First-principles data

r2SCAN+rVV10 run on Ga2AlAs3 [#119] finished: total magnetic moment per atom = 0.00 Bohr magnetons per atom
r²SCAN run on WNi15Al4 [#123] finished: formation energy = -0.36 eV/atom
r²SCAN run on Mg4Y6AlZn [#13], superlattice, 2/2 stacking finished: average bond length from Al to its 8 closest atoms = 3.219 Å, average bond length from Zn to its 8 closest atoms = 3.199 Å
HSE06 run on C14H14CdCl2N2O4 [#2] finished: calculated band gap = 3.87 eV
r2SCAN+rVV10 run on C7H6ClNO5 [#4] finished: convex hull distance ΔE_hull = 194 meV/atom, cohesion energy = 5.01 eV/atom, density ρ = 1.86 g/cm3
r²SCAN run on CaIrPdSi2 [#119] finished: lightness (L*) = 77, a* (CIELAB colour) = 5, b* (CIELAB color) = 8, chroma (C*ab) = 9
r2SCAN with HSE06 band edges run on Sr6YAl(BO3)6 [R-3], O vacancy, site 18f at 0.01 0.26 0.2 finished: (2+/0) defect level above the top of the valence band = 3.77 eV, (2+/0) defect level below the bottom of the conduction band = 3.05 eV, (0/−) defect level above the top of the valence band = 5.97 eV, (0/−) defect level below the bottom of the conduction band = 0.85 eV, (−/2−) defect level above the top of the valence band = 6.35 eV, (−/2−) defect level below the bottom of the conduction band = 0.47 eV
r²SCAN run on Sc2Co3Ru [#194] finished: Sc 3d electron count per atom (filled states) = 1.9, scandium 3d band centre (filled states only, Fermi level at zero) = -2.24 eV, Co 3d electron count per atom (filled states) = 7.8, cobalt 3d band centre (filled states only, Fermi level at zero) = -2.65 eV, Ru 4d electron count per atom (filled states) = 7.5, ruthenium 4d band centre (filled states only, Fermi level at zero) = -2.65 eV
r2SCAN+rVV10 run on hexagonal Mg(0001)/tetragonal NbRu(110) finished: work of separation per unit area = 2.76 J/m^2, smallest cross-interface atomic separation = 2.64 Å, work function of Mg minus that of NbRu = -0.687 eV
HSE06 run on Ga0.933B0.067P [P63mc], random alloy finished: calculated SOC-corrected band gap = 2.10 eV, calculated Eg^dir = 2.17 eV, calculated bowing constant of the band gap = 1.19 eV
EAM (force field) run on Heusler TiCo2Al [Fm-3m], +1.2% biaxial strain in the (001) plane finished: V/N = 13.8 Å^3/atom
r²SCAN run on Mo4InAlC2 [#187] finished: size of the Al NMR quadrupolar coupling CQ = 14.0 MHz, Al NQR frequency ν_NQR (highest line) = 4.21 MHz, electric field gradient Vzz at C = -0.01 ×10²¹ V/m²